DFT results

r2SCAN gives MnSbF₈ (P-1) a unit cell volume (Z = 2) of 268.8 Å³.
PBE gives GdIr2B2 (Fddd) a cell volume (40 atoms) of 595.6 Å³.
r²SCAN+U gives Cu3HfTa3O11 (P63/m) a unit cell volume (Z = 2) of 429.5 Å³.
HSE06 predicts that InAlB₂N₄ (I-42m) has a cell volume V of 142.8 Å³ and a number of atoms in the cell of 16.
r2SCAN predicts that TiSi3 (Cmcm) has a unit cell volume (Z = 4) of 234.2 Å³ and a volume per atom of 14.64 Å³.
HSE06 gives Mg₄NiMn₃O₈ (C222) a cell volume V of 316.2 Å³ and a number of formula units Z of 2.
r²SCAN+U+rVV10 gives MnSiF6·6H2O (P-3) a unit cell volume (78 atoms) of 755.0 Å³.
PBEsol predicts that CsCl-type LiHg (Pm-3m) has a volume of the conventional unit cell (2 atoms) of 34.61 Å³.
r2SCAN gives Ca₃Cu₄ (Cmcm) a volume of the unit cell (28 atoms) of 585.5 Å³ and a volume per atom of 20.91 Å³.
PBEsol predicts that La₂NiAuGe₄ (Amm2) has a unit cell volume of 322.6 Å³ and a number of atoms in the cell of 16.
r2SCAN gives YPdGeSi (Cmcm) a volume of the conventional unit cell of 298.4 Å³ and a number of formula units Z of 4.
vdW-DF2 predicts that WHfSe₄ (P1) has a cell volume V (Z = 1) of 151.4 Å³.
r2SCAN predicts that Pr₃Al₄Si₆ (P-3m1) has a volume of the unit cell (13 atoms) of 275.7 Å³.
r2SCAN gives RbLi2YCl6 (R-3) a cell volume (hexagonal axes, 30 atoms) of 879.8 Å³ and a volume per atom of 29.33 Å³.
PBE gives AgCuF₃ (Pnma) a unit-cell volume of 272.2 Å³ and a number of atoms in the cell of 20.
PET-OMat-S (machine-learned potential) gives CoPt₂Ni₂ (Imm2) a unit cell volume of 129.6 Å³, a number of formula units Z of 2 and a volume per atom of 12.96 Å³.
PBEsol predicts that TaP (P6₃/mmc) has a unit cell volume (Z = 2) of 61.74 Å³ and a volume per atom of 15.44 Å³.
r2SCAN gives AlTh₂TaO₈ (P2) a volume of the unit cell of 153.7 Å³ and a number of atoms in the cell of 12.
PET-MAD-S 1.6 (machine-learned potential) gives RbAu (Pm-3m) a unit cell volume (2 atoms) of 67.38 Å³.
LDA gives LiSePS (Pm) a conventional cell volume of 71.25 Å³ and a number of formula units Z of 1.
r2SCAN predicts that Au₆ZnCu₂ (P-1) has a volume of the conventional unit cell (Z = 1) of 142.3 Å³.
PET-MAD-S 1.6 (machine-learned potential) predicts that ReSTe (F-43m) has a volume of the conventional unit cell of 1023 Å³, a number of atoms in the cell of 48 and a volume per atom of 21.32 Å³.
PET-OMAD-S (machine-learned potential) gives B1 SrSe a unit cell volume of 238.0 Å³ and a number of formula units Z of 4.
mBEEF gives Sr₄PbS₅ (I4/m) a conventional cell volume of 556.8 Å³ and a number of formula units Z of 2.